First-principles data

* a-Ge–Sb–Se–S (7 at.% Ge, 23 at.% Sb, 20 at.% Se and 50 at.% S): r²SCAN+rVV10 (remark: a learned potential made the glass; this method failed its lab check; its conductivities tend to be low) thermal conductivity (Allen-Feldman, 600 K) 0.156 W m⁻¹ K⁻¹
* amorphous Ge44Se38Te18: r²SCAN+rVV10 (remark: a learned potential made the glass; this method failed its lab check; its conductivities tend to be low) thermal conductivity (Allen-Feldman, 100 K) 0.153 W m⁻¹ K⁻¹, thermal conductivity (Allen-Feldman, 150 K) 0.162 W m⁻¹ K⁻¹, thermal conductivity (Allen-Feldman, 200 K) 0.166 W m⁻¹ K⁻¹, thermal conductivity (Allen-Feldman, 250 K) 0.168 W m⁻¹ K⁻¹, thermal conductivity (Allen-Feldman, 400 K) 0.170 W m⁻¹ K⁻¹, thermal conductivity (Allen-Feldman, 500 K) 0.170 W m⁻¹ K⁻¹
* a-Ge–Te–Se (21 at.% Ge, 11 at.% Te and 68 at.% Se): r²SCAN+rVV10 (remark: a learned potential made the glass; this method failed its lab check; its conductivities tend to be low) thermal conductivity (Allen-Feldman, 100 K) 0.123 W m⁻¹ K⁻¹, thermal conductivity (Allen-Feldman, 150 K) 0.129 W m⁻¹ K⁻¹, thermal conductivity (Allen-Feldman, 200 K) 0.132 W m⁻¹ K⁻¹, thermal conductivity (Allen-Feldman, 250 K) 0.134 W m⁻¹ K⁻¹, thermal conductivity (Allen-Feldman, 400 K) 0.136 W m⁻¹ K⁻¹, thermal conductivity (Allen-Feldman, 500 K) 0.136 W m⁻¹ K⁻¹
* a-SiC (atomic ratio Si:C = 39:61, density 2.719 g/cm³): r²SCAN+rVV10 (remark: a learned potential made the glass; this method failed its lab check; its conductivities tend to be low) thermal conductivity (Allen-Feldman, 600 K) 1.51 W m⁻¹ K⁻¹
* a-Si–Se (42 at.% Si and 58 at.% Se): r²SCAN+rVV10 (remark: a learned potential made the glass; this method failed its lab check; its conductivities tend to be low) thermal conductivity (Allen-Feldman, 100 K) 0.134 W m⁻¹ K⁻¹, thermal conductivity (Allen-Feldman, 150 K) 0.151 W m⁻¹ K⁻¹, thermal conductivity (Allen-Feldman, 200 K) 0.162 W m⁻¹ K⁻¹, thermal conductivity (Allen-Feldman, 250 K) 0.168 W m⁻¹ K⁻¹, thermal conductivity (Allen-Feldman, 400 K) 0.177 W m⁻¹ K⁻¹, thermal conductivity (Allen-Feldman, 500 K) 0.180 W m⁻¹ K⁻¹
* a-In-Zn-Sn-O (cation ratio In:Zn:Sn = 39:32:29): r²SCAN+rVV10 (remark: a learned potential made the glass; this method failed its lab check; its conductivities tend to be low) thermal conductivity (Allen-Feldman, 600 K) 0.898 W m⁻¹ K⁻¹
* a-ZnSiWInO$_{x}$ (Zn:Si:W:In = 44:30:20:6): r²SCAN+rVV10 (remark: a learned potential made the glass; this method failed its lab check; its conductivities tend to be low) thermal conductivity (Allen-Feldman, 100 K) 0.347 W m⁻¹ K⁻¹, thermal conductivity (Allen-Feldman, 150 K) 0.441 W m⁻¹ K⁻¹, thermal conductivity (Allen-Feldman, 200 K) 0.501 W m⁻¹ K⁻¹, thermal conductivity (Allen-Feldman, 250 K) 0.543 W m⁻¹ K⁻¹, thermal conductivity (Allen-Feldman, 400 K) 0.617 W m⁻¹ K⁻¹, thermal conductivity (Allen-Feldman, 500 K) 0.643 W m⁻¹ K⁻¹
* a-Hf-Al-O-N (cation ratio Hf:Al = 58:42, N/(N+O) = 0.35): r²SCAN+rVV10 (remark: a learned potential made the glass; this method failed its lab check; its conductivities tend to be low) thermal conductivity (Allen-Feldman, 100 K) 0.355 W m⁻¹ K⁻¹, thermal conductivity (Allen-Feldman, 150 K) 0.510 W m⁻¹ K⁻¹, thermal conductivity (Allen-Feldman, 200 K) 0.637 W m⁻¹ K⁻¹, thermal conductivity (Allen-Feldman, 250 K) 0.734 W m⁻¹ K⁻¹, thermal conductivity (Allen-Feldman, 400 K) 0.902 W m⁻¹ K⁻¹, thermal conductivity (Allen-Feldman, 500 K) 0.957 W m⁻¹ K⁻¹
* a-Ag–Ge–Te (25 at.% Ag, 9 at.% Ge and 66 at.% Te): r²SCAN+rVV10 (remark: a learned potential made the glass; this method failed its lab check; its conductivities tend to be low) thermal conductivity (Allen-Feldman, 100 K) 0.160 W m⁻¹ K⁻¹, thermal conductivity (Allen-Feldman, 150 K) 0.166 W m⁻¹ K⁻¹, thermal conductivity (Allen-Feldman, 200 K) 0.168 W m⁻¹ K⁻¹, thermal conductivity (Allen-Feldman, 250 K) 0.169 W m⁻¹ K⁻¹, thermal conductivity (Allen-Feldman, 400 K) 0.171 W m⁻¹ K⁻¹, thermal conductivity (Allen-Feldman, 500 K) 0.171 W m⁻¹ K⁻¹
* a-Si-La-O-N (cation ratio Si:La = 76:24, N/(N+O) = 0.18): r²SCAN+rVV10 (remark: a learned potential made the glass; this method failed its lab check; its conductivities tend to be low) thermal conductivity (Allen-Feldman, 100 K) 0.361 W m⁻¹ K⁻¹, thermal conductivity (Allen-Feldman, 150 K) 0.502 W m⁻¹ K⁻¹, thermal conductivity (Allen-Feldman, 200 K) 0.603 W m⁻¹ K⁻¹, thermal conductivity (Allen-Feldman, 250 K) 0.678 W m⁻¹ K⁻¹, thermal conductivity (Allen-Feldman, 400 K) 0.812 W m⁻¹ K⁻¹, thermal conductivity (Allen-Feldman, 500 K) 0.860 W m⁻¹ K⁻¹
* amorphous Ge31As12Te47Se10: r²SCAN+rVV10 (remark: a learned potential made the glass; this method failed its lab check; its conductivities tend to be low) thermal conductivity (Allen-Feldman, 100 K) 0.129 W m⁻¹ K⁻¹, thermal conductivity (Allen-Feldman, 150 K) 0.134 W m⁻¹ K⁻¹, thermal conductivity (Allen-Feldman, 200 K) 0.137 W m⁻¹ K⁻¹, thermal conductivity (Allen-Feldman, 250 K) 0.138 W m⁻¹ K⁻¹, thermal conductivity (Allen-Feldman, 400 K) 0.139 W m⁻¹ K⁻¹, thermal conductivity (Allen-Feldman, 500 K) 0.139 W m⁻¹ K⁻¹
* a-PO (atomic ratio P:O = 28.6:71.4): r²SCAN+rVV10 (remark: a learned potential made the glass; this method failed its lab check; its conductivities tend to be low) thermal conductivity (Allen-Feldman, 600 K) 0.704 W m⁻¹ K⁻¹